Computed values

Co$_5$PtTaTi [Pmm2] was studied in GGA-PBEsol, where its unit-cell volume equals 95.33 Å³ and its number of formula units Z equals 1.
CaSn$_2$Te$_3$ [Immm] was studied in LDA, where its cell volume equals 372.2 Å³, its number of atoms in the cell equals 12 and its volume per atom equals 31.02 Å³.
Within r²SCAN, CuPd$_2$Zr [I4/mmm] is found to have a cell volume (8 atoms) of 123.9 Å³ and a volume per atom of 15.49 Å³.
B$_2$Ca$_2$FeO$_6$ [P$\bar{1}$] was studied in r2SCAN+U, where its volume of the conventional unit cell equals 116.7 Å³, its number of formula units Z equals 1 and its volume per atom equals 10.61 Å³.
Within r²SCAN, BaS$_3$Th [Pnma] is found to have a cell volume V of 599.8 Å³ and a number of atoms in the cell of 20.
Within r2SCAN+rVV10, fluorine [I4/mmm] (remark: doubtful) is found to have a cell volume of 20.43 Å³, a number of atoms in the cell of 2 and a volume per atom of 10.21 Å³.
Within GGA-PBEsol, AgBiO$_2$ [C2/m] is found to have a unit cell volume (16 atoms) of 287.7 Å³ and a volume per atom of 17.98 Å³.
BaIrF6 [R-3m] was studied in GGA-PBEsol, where its cell volume V (hexagonal axes, Z = 3) equals 349.1 Å³.